Simulation summary

compound; space group; theory; result
GaCuY; C2/m, No. 12; PBEsol; "unit-cell volume (Z = 4) 219.6 Å³; volume per atom 18.30 Å³"
Be2NiV; Fm-3m, No. 225; PBEsol; unit-cell volume (Z = 4) 154.4 Å³
pentaerythritol (C5H12O4); -; rVV10; unit-cell volume (42 atoms) 307.7 Å³
Zr2Zn2Al; Fdd2; r2SCAN; "unit-cell volume 718.8 Å³; number of formula units Z 8"
HfMnZn2; R3m; r2SCAN; "unit-cell volume (hexagonal axes) 567.4 Å³; number of formula units Z 9"
CdBeGeTe4; I-4, No. 82; WC; "unit-cell volume 409.1 Å³; number of atoms in the cell 14; volume per atom 29.22 Å³"
Ga3InS4; P3m1, No. 156; PET-MAD-S 1.6+D3(BJ) (machine-learned potential); "unit-cell volume 359.9 Å³; number of formula units Z 2"
Zn6SiO8; I-42m; HSE06; "unit-cell volume 362.7 Å³; number of atoms in the cell 30"
Cr3Dy3B; Fdd2, No. 43; PBE; "unit-cell volume 2098 Å³; number of formula units Z 16"
FeF5; I4/m; r²SCAN+U; "unit-cell volume 156.5 Å³; number of atoms in the cell 12"
α-GaO(OH); Pnma; r2SCAN; "unit-cell volume (16 atoms) 131.2 Å³; volume per atom 8.200 Å³"
Pt4BSi; C2/m, No. 12; HSE06; unit-cell volume (12 atoms) 168.7 Å³
VNbLi2O6; R3, No. 146; PBEsol; "unit-cell volume (hexagonal axes, Z = 3) 308.9 Å³; volume per atom 10.30 Å³"
Ti3SnB; P63/mmc; r2SCAN; "unit-cell volume 155.6 Å³; number of formula units Z 2"
SnAuSb; P4/nmm, No. 129; PET-MAD-S 1.6 (machine-learned potential); "unit-cell volume (Z = 2) 155.9 Å³; volume per atom 25.98 Å³"
Sn3Si5C4Ge4; P3m1, No. 156; PET-OMAD-S (machine-learned potential); "unit-cell volume 279.1 Å³; number of formula units Z 1"